DFT results

Rb2U3WO12 (C2/m); r²SCAN+U shifted to the HSE06 gap; refractive index at 589 nm (at 21° from c) 2.02; refractive index at 589 nm (at 55° from a) 2.03; refractive index at 589 nm (along b) 2.03
Ti4S7Te (R3m); hybrid DFT (HSE06); lowest optical phonon at the zone centre (negative if imaginary) 77.75 cm⁻¹
TaMoVO₆ (P4₂nm); PBEsol+DMFT (remark: not the ground state); largest lasting moment of a d shell in the paramagnet 0.746 μB; largest instantaneous moment of a d shell 1.740 μB; mass enhancement of the quasiparticles 1.792
RhCo₃Sc₄ (Pmmm); DFT (r2SCAN); formation energy -0.49 eV/atom
(110)-oriented chalcopyrite CdSiSb₂ surface, 6.7 Å thick film; DFT (PBEsol); surface electron affinity 4.78 eV
NbCo4Ir (F-43m); DFT (r2SCAN); permittivity at 633 nm (ε1) -0.25; permittivity at 633 nm (ε2) 26
Ti5RhZn4 (P4/mmm); DFT (r2SCAN); shear modulus 41.3 GPa; Young's modulus 112 GPa; Poisson ratio 0.36; density 6.63 g/cm³; hydrostatic bulk modulus 132 GPa; universal anisotropy index 6.4
Sr₃B₆O₁₁F₂ (P2₁), oxygen monovacancy, Wyckoff site 2a, (x, y, z) = (0.31, 0.02, 0.69), atomic chemical potentials minimizing the defect formation energy; r²SCAN with HSE06 band edges (remark: further charges may be stable); formation energy with Fermi level at valence band top (charge +2) -5.39 eV; formation energy with Fermi level at valence band top (charge +1) -1.46 eV; formation energy with Fermi level at valence band top (charge 0) 1.77 eV
Ba₃SiO₅ (tribarium silicate) (P-43m), valence-band holes; HSE06 + spin-orbit coupling; Seebeck coefficient at 600 K (doping 1e+18 per cm³) 825 μV/K; Seebeck coefficient at 600 K (doping 1e+19 per cm³) 626 μV/K; Seebeck coefficient at 600 K (doping 1e+20 per cm³) 428 μV/K; Seebeck coefficient at 600 K (doping 1e+21 per cm³) 228 μV/K
Ca2NiWO6 (P21/c); r²SCAN+U; rms displacement along one axis at 0 K (Ca) 0.048 Å; rms displacement along one axis at 0 K (Ni) 0.038 Å; rms displacement along one axis at 0 K (W) 0.026 Å; rms displacement along one axis at 0 K (O) 0.055 Å
AuPt₂PdMg₄ (R-3m); DFT (r2SCAN); states at the Fermi level per eV per atom of its element (Pd 4d) 0.18; states at the Fermi level per eV per atom of its element (Pt 5d) 0.23; states at the Fermi level per eV per atom of its element (Au 5d) 0.071
GaHf₂C (R3m), germanium atom occupying a gallium lattice site, 1 of 7 replaced; BEEF-vdW; density of states within about 0.4 eV of the Fermi level 0.339 states/eV per atom
Al₃NiPt₂ (R3m), -0.5% equibiaxial strain in (11-20); DFT (r2SCAN) (remark: without LO-TO splitting); highest zone-center phonon 325 cm-1
AuAc₄I₅ (C2/m); r²SCAN+rVV10; states at Fermi level with spin-orbit coupling 0.37 per eV per atom
Sc5As3 (P63/mcm), neutral As vacancy, 32-atom cell, As-rich; MS1 (remark: doubtful: it includes the strain energy of another functional's geometry); formation energy 4.29 eV
(001)-oriented Sn₂KBr₅ surface (I4/mcm), terminated by half a plane of Sn₂Br, with 2 Br beneath, from the bulk band edges; hybrid DFT (HSE06); surface ionization energy 6.34 eV
crystalline W₃HfC₄ on a-Al₂O₃, with 2 interfacial O atoms per nm²; r²SCAN with HSE06 band edges (remark: a learned potential made the glass; doubtful); hole barrier 3.193 eV
Zn₄Pt₄Sr₃ (C2/m), indium atom occupying a zinc lattice site (4-fold site), 1 of 12 replaced; BEEF-vdW; density of states within about 0.4 eV of the Fermi level 0.370 states/eV per atom
WTi₃N₄ (Pm-3m); DFT (r2SCAN); formation energy -1.44 eV/atom
RhCs₂OCl₅ (Cmcm); r²SCAN+rVV10; largest spin moment within a sphere 0.88 μB
(011)-oriented LaP₇ surface (P2₁/c), terminated by half a plane of P, with 2 P and LaP₂ beneath, from the bulk band edges; DFT (r2SCAN); surface electron affinity 4.41 eV
1T-SnSe2 (P-3m1); RPA@r²SCAN; formation energy -0.43 eV/atom [measured: formation enthalpy -124.7 kJ/mol (298 K)]
Ba₆Te₃Se₂S (C2/m); r²SCAN+rVV10; electron effective mass 0.41 m_e
AuTlS₂ (P4/mbm); r²SCAN+rVV10; states at the Fermi level 0.035 per eV per atom
MoNbSe₄ (R3m), pressurized to 1.5 GPa; r²SCAN+rVV10; density of states within about 0.2 eV of the Fermi level 0.453 states/eV per atom
TaO₂Cl (tantalum dioxide chloride) (Cmcm); r²SCAN+rVV10; elastic constant (C11) 431 GPa; elastic constant (C12) 8.0 GPa; elastic constant (C13) 45.8 GPa; elastic constant (C22) 37.8 GPa; elastic constant (C23) 23.5 GPa; elastic constant (C33) 271 GPa
CaZrF₆ (calcium zirconium hexafluoride) (Cmme); DFT (r2SCAN); static dielectric constant 11.1
SOCl₂ (sulfurous oxychloride) (P2₁/c); r²SCAN+rVV10; nearest neighbours (S–O) 1.45 Å; nearest neighbours (S–Cl) 2.09 Å
Ga₃PuB₄O₁₂ (C2); DFT (r2SCAN); energy above hull 9 meV/atom; cohesive energy 6.07 eV/atom; density 5.84 g/cm³
aluminum arsenide (110) (F-43m) on top of silver indium sulfide (110) (I-42d); r²SCAN+rVV10 with HSE06 band edges (remark: not checked against measurements); valence offset (film less substrate) 0.50 eV; conduction offset (film less substrate) 1.03 eV
DyH₂Br (R-3m); r²SCAN+rVV10 (remark: 4f levels left out); energy above hull 0.0 meV/atom; density 6.58 g/cm³
ZrYSb (P4/nmm); DFT (r2SCAN); volume 25.5 Å³/atom